Simulation summary

Crystal & Symmetry & Method & Result \\
\hline
MnAuCd & I4mm & r2SCAN meta-GGA & volume of the conventional unit cell (6 atoms) 107.3 Å³; volume per atom 17.88 Å³ \\
CoNi$_3$Ge$_2$Si$_2$ & #6 & DFT (PBE) & volume of the unit cell (8 atoms) 102.7 Å³ \\
Ag$_2$CuFeO$_4$ & #10 & r2SCAN+U & unit cell volume (8 atoms) 96.72 Å³ \\
C10H9Cl2N3O5 & P-1 & r2SCAN+rVV10 & cell volume (Z = 2) 578.3 Å³; volume per atom 9.970 Å³ \\
BeB$_2$O$_3$F$_2$ & #146 & DFT (PBE) & cell volume (hexagonal axes) 206.4 Å³; number of atoms in the cell 24; volume per atom 8.600 Å³ \\
AcIn3 & P63/mmc & r2SCAN+rVV10 & cell volume V (Z = 2) 230.0 Å³; volume per atom 28.75 Å³ \\
MgZnGe$_2$As$_4$ & #82 & WC & cell volume V 377.3 Å³; number of formula units Z 2 \\
Mg5RhAg & P4/mmm & r2SCAN meta-GGA & volume of the unit cell 137.4 Å³; number of formula units Z 1 \\
Ga$_3$Al$_3$N$_5$As & #8 & DFT (PBE) & volume of the conventional unit cell 308.2 Å³; number of formula units Z 2 \\
KTlF$_2$ & #123 & optB86b-vdW & unit cell volume (4 atoms) 81.96 Å³ \\
V2TiMoO8 & Immm & r2SCAN meta-GGA & cell volume V (Z = 2) 248.5 Å³ \\
antiperovskite Ca₃TlN & - & rev-vdW-DF2 & unit cell volume 117.1 Å³; number of atoms in the cell 5 \\
Fe2O3 & C2/m & r2SCAN+U & cell volume V (Z = 16) 875.2 Å³ \\
ordered La$_2$Ni$_3$AuSi$_{0.5}$Ge$_{3.5}$ & #121 & HSE06 hybrid DFT & unit cell volume (40 atoms) 708.3 Å³ \\
Sr$_2$PbO$_4$ (strontium orthoplumbate) & #55 & PET-MAD-S 1.6+D3(BJ) (machine-learned potential) & unit cell volume (Z = 2) 217.3 Å³ \\
Sn$_3$Si$_2$C & #8 & HSE06 hybrid DFT & unit cell volume 268.9 Å³; number of atoms in the cell 12 \\
PbBiF6 & Fm-3m & r2SCAN meta-GGA & cell volume (32 atoms) 726.4 Å³ \\
Zn$_2$CoCl$_6$ & #15 & r2SCAN+U+rVV10 & volume of the unit cell 882.7 Å³; number of formula units Z 4 \\
BiScO$_4$ & #13 & r2SCAN meta-GGA & unit cell volume (Z = 2) 151.4 Å³ \\
Na$_2$Mg$_2$PBi & #99 & DFT-LDA & unit-cell volume 143.4 Å³; number of formula units Z 1 \\
Na2YAuBr6 & Fm-3m & revPBE & volume of the conventional unit cell (40 atoms) 1416 Å³; volume per atom 35.40 Å³ \\
Sr2AuCu & R3m & vdW-DF-cx & volume of the conventional unit cell (hexagonal axes, 12 atoms) 377.8 Å³; volume per atom 31.49 Å³ \\
Cr2GaC & P63/mmc & r2SCAN meta-GGA & unit cell volume 94.88 Å³; number of formula units Z 2 \\
NiInO$_3$ & #9 & r2SCAN+U & volume of the conventional unit cell (60 atoms) 670.2 Å³ \\
NiSiP & #14 & r2SCAN meta-GGA & unit cell volume (12 atoms) 161.0 Å³ \\
PtB (platinum monoboride) & #166 & r2SCAN+D4 & volume of the unit cell (hexagonal axes) 138.2 Å³; number of formula units Z 6 \\
Co$_3$Cd$_4$ & #12 & PET-OMat-S (machine-learned potential) & cell volume V (14 atoms) 239.7 Å³ \\
Co3O4 & Fd-3m & r2SCAN+D4 & volume of the unit cell (Z = 8) 517.4 Å³; volume per atom 9.240 Å³ \\
B$_6$AlInSb$_6$As$_2$ & #42 & optPBE-vdW & unit-cell volume 1320 Å³; number of formula units Z 4 \\
In$_5$AlAsSb$_5$ & #1 & MACE-MPA-0 (machine-learned potential) & volume of the conventional unit cell (Z = 1) 407.0 Å³ \\
Y$_4$AgZn & #123 & MACE-MPA-0 (machine-learned potential) & unit cell volume (6 atoms) 162.7 Å³ \\
SrMo$_2$O$_5$ & #2 & r2SCAN meta-GGA & unit cell volume (Z = 4) 451.5 Å³ \\